Simulation summary

According to r²SCAN, CeMgRe2B8 (Amm2, orthorhombic) has a magnetic moment of 0.00 μB per formula unit. At the r²SCAN+rVV10 level, Nb3SeI6 (Cm) shows a magnetic moment of 0.00 μB per formula unit. According to HSE06, ScCo4Zn (F-43m) has a magnetic moment of 6.25 μB per formula unit. According to r²SCAN+rVV10, V2OBr4 (C2/m, monoclinic) has a magnetic moment of 4.00 μB per formula unit. According to PBEsol, NaRhPdSb (P4/nmm, tetragonal) has a magnetic moment of 0.00 μB per formula unit. At the OFR2 level, CuFeS2 (I-4) shows a magnetic moment of 0.00 μB per formula unit. At the BLYP level, BaFe12O19 (P63/mmc) shows a magnetic moment of 19.95 μB per formula unit. According to r²SCAN, TaMo3 (Fm-3m) has a magnetic moment of 0.00 μB per formula unit. According to r²SCAN, Mg2AsN3 (Cc, monoclinic) has a magnetic moment of 0.00 μB per formula unit. At the LDA level, ramsdellite MnO2 (Pnma) (remark: not the ground state) shows a magnetic moment of 3.0 μB per formula unit. According to PBEsol, Mn3FeRh2 (P4/mmm, tetragonal) (remark: another spin order may be lower) has a magnetic moment of 11.03 μB per formula unit. According to r²SCAN, ScIrC (P213) has a magnetic moment of 0.00 μB per formula unit. At the r²SCAN level, TiGeSi (Cmcm) shows a magnetic moment of 0.00 μB per formula unit. At the r²SCAN+rVV10 level, MgCd4Te5 (I-4m2, tetragonal) shows a magnetic moment of 0.00 μB per formula unit. At the M06-2X level, Mg2Mn2S3Se (Cm, monoclinic) shows a magnetic moment of 0.00 μB per formula unit. According to r²SCAN, Ca5Zn2In (I4/mcm) has a magnetic moment of 0.06 μB per formula unit. At the r²SCAN+U level, V2MoO7 (P-1, triclinic) (remark: the magnetic order is undecided) shows a magnetic moment of 2.0 μB per formula unit. According to r²SCAN, Ti4O5 (P4/n, tetragonal) has a magnetic moment of 0.00 μB per formula unit. According to r²SCAN, FrCuF3 (I4/mcm, tetragonal) has a magnetic moment of 0.00 μB per formula unit. At the HSE06 level, rhombohedral Lu6MoO12 shows a magnetic moment of 0.00 μB per formula unit. At the PBE level, Cs5GdS4 (I222, orthorhombic) shows a magnetic moment of 7.0 μB per formula unit. According to PBEsol, V2CAs (P63/mmc) has a magnetic moment of 0.00 μB per formula unit. According to r²SCAN+rVV10, C6H12P6O2N8Cl6 (P-1, triclinic) has a magnetic moment of 0.00 μB per formula unit. According to r²SCAN+rVV10, BaAlGeH (P3m1, trigonal) has a magnetic moment of 0.00 μB per formula unit. According to PBEsol, FePt (R-3m, rhombohedral) has a magnetic moment of 3.14 μB per formula unit. According to LDA, Co2AlGe2 (P3m1, trigonal) has a magnetic moment of 0.00 μB per formula unit. At the r²SCAN level, ScAl2 (P6/mmm, hexagonal) shows a magnetic moment of 0.00 μB per formula unit. According to r²SCAN+rVV10, LuAgTe2 (R-3m, rhombohedral) has a magnetic moment of 0.00 μB per formula unit. At the r²SCAN level, Ba2CuAuO2 (R-3m, rhombohedral) shows a magnetic moment of 0.00 μB per formula unit. According to r²SCAN, ZrReB (P-62m, hexagonal) has a magnetic moment of 0.00 μB per formula unit. According to r²SCAN, Zr2SnN (P6_3/mmc, hexagonal) has a magnetic moment of 0.00 μB per formula unit. According to r²SCAN+rVV10, MnFeOF5 (P1, triclinic) has a magnetic moment of 0.00 μB per formula unit.